Computed values

crystal  theory  result
potassium-doped SnSe with a dopant concentration of 10^20.1 cm⁻³, annealed at 275 °C after growth at 400 °C, an anion share of 1 and a hydrogen partial pressure of 10^−2.5 bar  VASP (PBEsol with hybrid band edges)  log10 of the holes per cm³ 20.10; log10 of the compensating charge per cm³ 17.02; log10 of the solubility per cm³ 18.94; supersaturation 0.346 eV
3C-SiC:B ([B] = 10^18.05 cm⁻³, growth temperature 1800 °C, anion share 1)  Ours   (r²SCAN)  log10 of the holes per cm³ 17.84; acceptor level 0.112 eV; log10 of the compensating charge per cm³ 14.34; supersaturation -0.485 eV
GaP grown at 700 °C (anion share 0.7) with Be at a doping level of 10^17 cm⁻³  VASP (PBEsol with hybrid band edges)  log10 of the holes per cm³ 16.98; log10 of the compensating charge per cm³ 14.66; log10 of the solubility per cm³ 18.37; supersaturation -0.519 eV
silver-doped ZnTe with a dopant concentration of 10^20.7 cm⁻³, annealed at 500 °C after growth at 1000 °C, an anion share of 1 and a hydrogen partial pressure of 10^−1 bar  VASP (PBEsol)  log10 of the holes per cm³ 20.54; acceptor level 0.0579 eV; log10 of the compensating charge per cm³ 18.75; supersaturation 0.0136 eV
ZnTe grown at 1000 °C (anion share 0.2) with Sb at a doping level of 10^17.75 cm⁻³  HSE (33% exact exchange) defect energies in mass action  log10 of the holes per cm³ 16.78; log10 of the solubility per cm³ 19.44; supersaturation -0.728 eV
WSe2 grown at 1025 °C (anion share 0.35) with As at a doping level of 10^17.5 cm⁻³  Ours   (r²SCAN)  log10 of the holes per cm³ 17.32; acceptor level 0.0903 eV; log10 of the solubility per cm³ 19.74; supersaturation -0.733 eV
zinc-doped GaSb with a dopant concentration of 10^20.28 cm⁻³, annealed at 550 °C after growth at 700 °C, an anion share of 0.65 and a hydrogen partial pressure of 10^−0.5 bar  VASP (PBEsol with hybrid band edges)  log10 of the holes per cm³ 20.28; log10 of the compensating charge per cm³ 17.71; log10 of the solubility per cm³ 20.38; supersaturation -0.0665 eV
GaAs (Be doping 10^15.5/cm³, N doping 10^18.2/cm³, growth temp. 600°C, anion share 0.5)  Ours   (r²SCAN)  log10 of the holes per cm³ 15.50; supersaturation 1.20 eV
carbon-doped GaP with a dopant concentration of 10^18.2 cm⁻³, annealed at 375 °C after growth at 1000 °C, an anion share of 0 and a hydrogen pressure of 10^−1.5 bar  VASP (PBEsol)  log10 of the holes per cm³ 18.10; acceptor level 0.0392 eV; supersaturation 0.424 eV
GaSb grown at 700 °C (anion share 0.9) with Cd at a doping level of 10^20.01 cm⁻³  HSE (33% exact exchange) defect energies in mass action  log10 of the holes per cm³ 20.01; log10 of the solubility per cm³ 20.06; supersaturation -0.0275 eV